Simulation summary

Task: estimate the r²SCAN+rVV10 result for C15H19NO4S (P21).
Answer: b-axis electron effective mass 4.6 mₑ and electron mass 2° off the c-axis 15 mₑ

Q: What does hybrid DFT (HSE06) give for Y3In5S12 (001) (P21/m) (top layer S, then InS, from the bulk band edges)?
A: The surface IP is 7.1 eV.

Task: estimate the DFT (r2SCAN) result for CoRu7 (P-6m2).
Answer: d ln M/d ln V 4.40 and bulk modulus 311 GPa

Q: What does r²SCAN+rVV10 give for VSbS3 (Pnma)?
A: The shear modulus of elasticity is 29.3 GPa, the E-modulus is 71.3 GPa, the Poisson's ratio ν is 0.22, the ρ_calc is 4.34 g/cm^3, the bulk modulus is 38.7 GPa and the A^U is 1.1.

Q: What does r²SCAN+rVV10 give for Pd2TiTe6 (C2/m)?
A: The ħω_p (intraband, unscreened) is 2.55 eV, the minimum unscreened plasma energy over polarizations is 2.14 eV, the position of the lowest plasmon resonance is 17.31 eV, the fraction of incident sunlight absorbed by an opaque specimen is 48 %, the visible light transmission (VLT) through a 10 nm film is 25 % and the spectral width of the hyperbolic regime is 0.00 eV.

Task: estimate the MACE-MPA-0 (machine-learned potential) result for Ca2ScNbO6 (Fm-3m).
Answer: formation energy from the elements -3.1 eV per atom

Task: estimate the DFT (r2SCAN) result for amorphous W63Ir37 (remark: a learned potential made the glass; some cells are partly ordered; this method failed its lab check).
Answer: κ_total at 300 K 5.48 W m-1 K-1, electronic part of the thermal conductivity (κel) at 300 K 4.86 W m-1 K-1 and vibrational contribution to the thermal conductivity at 300 K 0.62 W m-1 K-1

Q: What does MACE-MPA-0 (machine-learned potential) give for PtCuAg2 (P4mm)?
A: The lowest Γ-point phonon frequency excluding acoustic modes (imaginary reported as negative) is 76.22 cm^-1.

Q: What does hybrid DFT (HSE06) give for K2SbAs (Amm2)?
A: The calculated bandgap is 0.0 eV.

Task: estimate the r²SCAN+rVV10 result for In6I5Cl (C2/m).
Answer: chlorine 3p band centre (filled states only, valence band top at zero) -3.80 eV

Q: What does r²SCAN+U give for Ba3Ti2O6 (I4/mmm)?
A: The absorption cross section per unit volume of a small sphere in water from 400 to 700 nm is 7.4 μm²/μm³ and the absorption cross section per unit volume of a small sphere in water from 700 to 1350 nm is 11 μm²/μm³.

Task: estimate the hybrid DFT (HSE06) result for Rb3KSb2O5 (Cm).
Answer: calculated bandgap 4.1 eV